Computed values

When LaNiPdSnSb (P4/nmm) is calculated with r2SCAN, the minimum Ni–Sb interatomic distance is 2.55 angstrom, the minimum Pd–Sb interatomic distance is 2.64 angstrom, the minimum Pd–Sn interatomic distance is 2.70 angstrom and the minimum La–Ni interatomic distance is 3.33 angstrom.
We ran r2SCAN+rVV10 on Ag₂CuSbSe₄ (I4̄2m) and found that its wavelength at the reflectance minimum is 740 nm and its reflectance at the dip is 22 %.